Calculated properties

PBE+D3(BJ) gives a nanosheet of SnSSe (P3m1) (2-layer) a cleavage energy of 0.36 J/m². DFT-PBE gives fluorite cadmium(II) fluoride (Fm-3m) a static permittivity of 9.5. In experiments on it, the static permittivity is 8.33 (fluorite, 298 K). DFT-PBE gives SrBaO2 (P63/mmc) a volume of 19.1 Å³ per atom. r2SCANh predicts that YTlSe2 (R-3m) has a volume of 29.1 Å³ per atom. DFT-r2SCAN gives ZrMgAc2O6 (P21/m) a static permittivity of 27.8. DFT-HSE06 gives AlZn2AgTe4 (I-42m) a computed least direct gap of 2.01 eV. HSEsol gives TlMgKAs2 (I-4m2) a volume of 27.2 Å³ per atom. PBEsol+DMFT at 600 K with a fixed double counting predicts that PdNiAs (P-62m) has a magnetic ions' share of the states at the poorer edge of the gap by DMFT, taken as 0 if there is no gap or a wide band sets it of 0.0 %.